We ran a learned potential, harmonic, on a structure that the potential relaxed and DFT didn't on CsTc2As2 [No. 139] and found that its MLIP ratio of the top to the bottom of the first phonon gap (1 if gapless) is 1, its vibrational zero-point energy calculated with a machine learning force field is 28.9 meV/atom and its vibrational entropy at 298 K from a machine-learning potential is 185.5 J/(mol K). We ran a learned potential, harmonic, on a structure that the potential relaxed and DFT didn't on CsTe4 [No. 14] and found that its MLIP ratio of the top to the bottom of the first phonon gap (1 if gapless) is 1.22, its vibrational zero-point energy calculated with a machine learning force field is 15.0 meV/atom and its vibrational entropy at 298 K from a machine-learning potential is 271.5 J/(mol K). When Re3SnAs4P2 [No. 139] (element: Sn) is calculated with a learned potential, harmonic, on a structure that the potential relaxed and DFT didn't, the MLIP ratio of the top to the bottom of the first phonon gap (1 if gapless) is 1.04, the vibrational zero-point energy calculated with a machine learning force field is 39.3 meV/atom, the vibrational entropy at 298 K from a machine-learning potential is 275 J/(mol K), the Sn-projected average phonon frequency ⟨ω⟩ (ML potential) is 160 cm^-1 and the √⟨u²⟩ per Cartesian direction for Sn at T = 298 K (machine-learned force field) is 0.062 Å. When Cu3SbS3 [No. 148] is calculated with a learned potential, harmonic, on a structure that the potential relaxed and DFT didn't, the MLIP ratio of the top to the bottom of the first phonon gap (1 if gapless) is 1.12, the vibrational zero-point energy calculated with a machine learning force field is 32.5 meV/atom and the vibrational entropy at 298 K from a machine-learning potential is 261.8 J/(mol K). Experiment gives Cu3SbS3 (phase not stated) a standard entropy of 269.5 J/(mol K) (298 K, EMF). We ran a learned potential, harmonic, on a structure that the potential relaxed and DFT didn't on NaSn [No. 142] (element: Na) and found that its MLIP ratio of the top to the bottom of the first phonon gap (1 if gapless) is 1.29, its vibrational zero-point energy calculated with a machine learning force field is 19.6 meV/atom, its vibrational entropy at 298 K from a machine-learning potential is 90.4 J/(mol K), its Na-projected average phonon frequency ⟨ω⟩ (ML potential) is 122 cm^-1 and its √⟨u²⟩ per Cartesian direction for Na at T = 298 K (machine-learned force field) is 0.182 Å. When LiLaSnP2 [No. 62] is calculated with PET-MAD, harmonic (on a structure that the potential relaxed and DFT didn't), the MLIP ratio of the top to the bottom of the first phonon gap (1 if gapless) is 1.21, the vibrational zero-point energy calculated with a machine learning force field is 36.1 meV/atom, the vibrational entropy at 298 K from a machine-learning potential is 160.0 J/(mol K) and the lattice specific heat C_v at 298 K (harmonic phonons, ML potential) is 114.0 J/(mol K). When LiRuAl2 [No. 225] is calculated with a learned potential, harmonic, on a structure that the potential relaxed and DFT didn't, the MLIP ratio of the top to the bottom of the first phonon gap (1 if gapless) is 1.19, the vibrational zero-point energy calculated with a machine learning force field is 50.1 meV/atom and the vibrational entropy at 298 K from a machine-learning potential is 94.8 J/(mol K). When Cd2V2O7 [No. 162] is calculated with a learned potential, harmonic, on a structure that the potential relaxed and DFT didn't, the MLIP ratio of the top to the bottom of the first phonon gap (1 if gapless) is 1.06, the vibrational zero-point energy calculated with a machine learning force field is 67.8 meV/atom and the vibrational entropy at 298 K from a machine-learning potential is 243 J/(mol K). We ran a learned potential, harmonic, on a structure that the potential relaxed and DFT didn't on Sc3Mg2In [No. 164] (element: Mg) and found that its MLIP ratio of the top to the bottom of the first phonon gap (1 if gapless) is 1.14, its vibrational zero-point energy calculated with a machine learning force field is 32.3 meV/atom, its vibrational entropy at 298 K from a machine-learning potential is 195.6 J/(mol K), its Mg-projected average phonon frequency ⟨ω⟩ (ML potential) is 221 cm^-1 and its √⟨u²⟩ per Cartesian direction for Mg at T = 298 K (machine-learned force field) is 0.105 Å. When LiCa3AsO6 [No. 167] (element: Ca) is calculated with a learned potential, harmonic, on a structure that the potential relaxed and DFT didn't, the MLIP ratio of the top to the bottom of the first phonon gap (1 if gapless) is 1, the vibrational zero-point energy calculated with a machine learning force field is 68.5 meV/atom, the vibrational entropy at 298 K from a machine-learning potential is 188 J/(mol K), the Ca-projected average phonon frequency ⟨ω⟩ (ML potential) is 239 cm^-1 and the √⟨u²⟩ per Cartesian direction for Ca at T = 298 K (machine-learned force field) is 0.071 Å. We ran PET-MAD, harmonic, on a structure that the potential relaxed and DFT didn't on CaAg2Tl [No. 51] and found that its MLIP ratio of the top to the bottom of the first phonon gap (1 if gapless) is 1, its vibrational zero-point energy calculated with a machine learning force field is 18.0 meV/atom and its vibrational entropy at 298 K from a machine-learning potential is 190.0 J/(mol K). We ran PET-MAD, harmonic (on a structure that the potential relaxed and DFT didn't) on LaN [No. 225] and found that its MLIP ratio of the top to the bottom of the first phonon gap (1 if gapless) is 1, its vibrational zero-point energy calculated with a machine learning force field is 38.1 meV/atom, its vibrational entropy at 298 K from a machine-learning potential is 60.0 J/(mol K) and its lattice specific heat C_v at 298 K (harmonic phonons, ML potential) is 45.2 J/(mol K). When LaN (cubic, Fm-3m) is measured, the standard entropy is 60.5 J/(mol K) (298 K). We ran a learned potential, harmonic, on a structure that the potential relaxed and DFT didn't on SnTeF6 [No. 43] and found that its MLIP ratio of the top to the bottom of the first phonon gap (1 if gapless) is 1.04, its vibrational zero-point energy calculated with a machine learning force field is 45.0 meV/atom and its vibrational entropy at 298 K from a machine-learning potential is 246.4 J/(mol K). We ran PET-MAD, harmonic, on a structure that the potential relaxed and DFT didn't on Nb4BAs3 [No. 160] and found that its MLIP ratio of the top to the bottom of the first phonon gap (1 if gapless) is 1.81, its vibrational zero-point energy calculated with a machine learning force field is 45.1 meV/atom and its vibrational entropy at 298 K from a machine-learning potential is 206.4 J/(mol K). When half-Heusler LiAlGe is calculated with a learned potential, harmonic, on a structure that the potential relaxed and DFT didn't, the MLIP ratio of the top to the bottom of the first phonon gap (1 if gapless) is 1.2, the vibrational zero-point energy calculated with a machine learning force field is 47.1 meV/atom and the vibrational entropy at 298 K from a machine-learning potential is 72.0 J/(mol K). We ran a learned potential, harmonic, on a structure that the potential relaxed and DFT didn't on Ta3BTe3 [No. 176] (element: Te) and found that its MLIP ratio of the top to the bottom of the first phonon gap (1 if gapless) is 1.04, its vibrational zero-point energy calculated with a machine learning force field is 33.0 meV/atom, its vibrational entropy at 298 K from a machine-learning potential is 247.8 J/(mol K), its Te-projected average phonon frequency ⟨ω⟩ (ML potential) is 137 cm^-1 and its √⟨u²⟩ per Cartesian direction for Te at T = 298 K (machine-learned force field) is 0.075 Å. We ran PET-OMAD, harmonic (on a structure that the potential relaxed and DFT didn't) on HfGeSi [Cmcm] (element: Ge) and found that its MLIP ratio of the top to the bottom of the first phonon gap (1 if gapless) is 1, its vibrational zero-point energy calculated with a machine learning force field is 35.5 meV/atom, its vibrational entropy at 298 K from a machine-learning potential is 91.8 J/(mol K), its lattice specific heat C_v at 298 K (harmonic phonons, ML potential) is 69.0 J/(mol K), its Ge-projected average phonon frequency ⟨ω⟩ (ML potential) is 179 cm^-1 and its √⟨u²⟩ per Cartesian direction for Ge at T = 298 K (machine-learned force field) is 0.078 Å. When RbBaAs [No. 216] (element: Ba) is calculated with PET-OMAD, harmonic (on a structure that the potential relaxed and DFT didn't), the MLIP ratio of the top to the bottom of the first phonon gap (1 if gapless) is 1.09, the vibrational zero-point energy calculated with a machine learning force field is 15.0 meV/atom, the vibrational entropy at 298 K from a machine-learning potential is 153.3 J/(mol K), the lattice specific heat C_v at 298 K (harmonic phonons, ML potential) is 73.8 J/(mol K), the Ba-projected average phonon frequency ⟨ω⟩ (ML potential) is 60 cm^-1 and the √⟨u²⟩ per Cartesian direction for Ba at T = 298 K (machine-learned force field) is 0.162 Å. We ran a learned potential, harmonic, on a structure that the potential relaxed and DFT didn't on Zr2NCl2 [P-3m1] and found that its MLIP ratio of the top to the bottom of the first phonon gap (1 if gapless) is 1.29, its vibrational zero-point energy calculated with a machine learning force field is 49.7 meV/atom and its vibrational entropy at 298 K from a machine-learning potential is 120.5 J/(mol K). When Ba3Al2As4 [No. 62] is calculated with a learned potential, harmonic, on a structure that the potential relaxed and DFT didn't, the MLIP ratio of the top to the bottom of the first phonon gap (1 if gapless) is 1.23, the vibrational zero-point energy calculated with a machine learning force field is 28.3 meV/atom and the vibrational entropy at 298 K from a machine-learning potential is 342.0 J/(mol K). When PtSnSe [Pmn21] (element: Sn) is calculated with a learned potential, harmonic, on a structure that the potential relaxed and DFT didn't, the MLIP ratio of the top to the bottom of the first phonon gap (1 if gapless) is 1, the vibrational zero-point energy calculated with a machine learning force field is 29.2 meV/atom, the vibrational entropy at 298 K from a machine-learning potential is 103.8 J/(mol K), the Sn-projected average phonon frequency ⟨ω⟩ (ML potential) is 155 cm^-1 and the √⟨u²⟩ per Cartesian direction for Sn at T = 298 K (machine-learned force field) is 0.072 Å. We ran PET-OMAD, harmonic, on a structure that the potential relaxed and DFT didn't on CuPSe3 [No. 162] (element: Cu) and found that its MLIP ratio of the top to the bottom of the first phonon gap (1 if gapless) is 1.22, its vibrational zero-point energy calculated with a machine learning force field is 30.6 meV/atom, its vibrational entropy at 298 K from a machine-learning potential is 190.5 J/(mol K), its Cu-projected average phonon frequency ⟨ω⟩ (ML potential) is 108 cm^-1, its mean force constant of Cu from a machine-learned potential is 50 N/m and its √⟨u²⟩ per Cartesian direction for Cu at T = 0 K (machine-learned force field) is 0.0553 Å. When Ca3N2 [No. 216] is calculated with PET-MAD, harmonic (on a structure that the potential relaxed and DFT didn't), the MLIP ratio of the top to the bottom of the first phonon gap (1 if gapless) is 1.02, the vibrational zero-point energy calculated with a machine learning force field is 48.6 meV/atom, the vibrational entropy at 298 K from a machine-learning potential is 121.5 J/(mol K) and the lattice specific heat C_v at 298 K (harmonic phonons, ML potential) is 107.5 J/(mol K). In the lab, Ca3N2 (Ia-3) shows a standard entropy of 25 cal/(mol K) (298 K) and a heat capacity of 113 J/(mol K) (single crystal, 298 K). When LiPdH [No. 187] (element: Pd) is calculated with a learned potential, harmonic, on a structure that the potential relaxed and DFT didn't, the MLIP ratio of the top to the bottom of the first phonon gap (1 if gapless) is 1.19, the vibrational zero-point energy calculated with a machine learning force field is 91.6 meV/atom, the vibrational entropy at 298 K from a machine-learning potential is 66.9 J/(mol K), the Pd-projected average phonon frequency ⟨ω⟩ (ML potential) is 107 cm^-1 and the √⟨u²⟩ per Cartesian direction for Pd at T = 298 K (machine-learned force field) is 0.116 Å. We ran a learned potential, harmonic, on a structure that the potential relaxed and DFT didn't on ordered Sn0.5Si0.5F3 [No. 143] and found that its MLIP ratio of the top to the bottom of the first phonon gap (1 if gapless) is 1.14, its vibrational zero-point energy calculated with a machine learning force field is 63.2 meV/atom and its vibrational entropy at 298 K from a machine-learning potential is 95.6 J/(mol K). When RbTlP2Se6 [No. 44] (element: Tl) is calculated with a learned potential, harmonic, on a structure that the potential relaxed and DFT didn't, the MLIP ratio of the top to the bottom of the first phonon gap (1 if gapless) is 1.2, the vibrational zero-point energy calculated with a machine learning force field is 30.2 meV/atom, the vibrational entropy at 298 K from a machine-learning potential is 427 J/(mol K) and the Tl-projected average phonon frequency ⟨ω⟩ (ML potential) is 36 cm^-1. When Li8OF3 [No. 166] is calculated with PET-MAD, harmonic (on a structure that the potential relaxed and DFT didn't), the MLIP ratio of the top to the bottom of the first phonon gap (1 if gapless) is 1.02, the vibrational zero-point energy calculated with a machine learning force field is 60.8 meV/atom, the vibrational entropy at 298 K from a machine-learning potential is 220 J/(mol K) and the lattice specific heat C_v at 298 K (harmonic phonons, ML potential) is 241 J/(mol K). We ran PET-OMat, harmonic (on a structure that the potential relaxed and DFT didn't) on NaBaRh [Cmcm] and found that its MLIP ratio of the top to the bottom of the first phonon gap (1 if gapless) is 1, its vibrational zero-point energy calculated with a machine learning force field is 17.3 meV/atom, its vibrational entropy at 298 K from a machine-learning potential is 144.6 J/(mol K) and its lattice specific heat C_v at 298 K (harmonic phonons, ML potential) is 73.2 J/(mol K). When TaH [Cccm] (element: H) is calculated with PET-OMat, harmonic (on a structure that the potential relaxed and DFT didn't), the MLIP ratio of the top to the bottom of the first phonon gap (1 if gapless) is 5.08, the vibrational zero-point energy calculated with a machine learning force field is 133.5 meV/atom, the vibrational entropy at 298 K from a machine-learning potential is 40.2 J/(mol K), the lattice specific heat C_v at 298 K (harmonic phonons, ML potential) is 26.0 J/(mol K), the H-projected average phonon frequency ⟨ω⟩ (ML potential) is 1308 cm^-1 and the √⟨u²⟩ per Cartesian direction for H at T = 298 K (machine-learned force field) is 0.128 Å. We ran a learned potential, harmonic, on a structure that the potential relaxed and DFT didn't on Ba2AuCdPb6 [No. 38] (element: Ba) and found that its MLIP ratio of the top to the bottom of the first phonon gap (1 if gapless) is 1.12, its vibrational zero-point energy calculated with a machine learning force field is 12.6 meV/atom, its vibrational entropy at 298 K from a machine-learning potential is 571 J/(mol K), its Ba-projected average phonon frequency ⟨ω⟩ (ML potential) is 52 cm^-1 and its √⟨u²⟩ per Cartesian direction for Ba at T = 298 K (machine-learned force field) is 0.186 Å. When ZrTa4H5 [I-4m2] (element: H) is calculated with a learned potential, harmonic, on a structure that the potential relaxed and DFT didn't, the MLIP ratio of the top to the bottom of the first phonon gap (1 if gapless) is 4.59, the vibrational zero-point energy calculated with a machine learning force field is 132.5 meV/atom, the vibrational entropy at 298 K from a machine-learning potential is 182 J/(mol K), the H-projected average phonon frequency ⟨ω⟩ (ML potential) is 1276 cm^-1 and the √⟨u²⟩ per Cartesian direction for H at T = 298 K (machine-learned force field) is 0.126 Å. We ran PET-OMat, harmonic, on a structure that the potential relaxed and DFT didn't on Na13Ca2U2P3 [No. 164] and found that its MLIP ratio of the top to the bottom of the first phonon gap (1 if gapless) is 1.52, its vibrational zero-point energy calculated with a machine learning force field is 21.5 meV/atom and its vibrational entropy at 298 K from a machine-learning potential is 880 J/(mol K).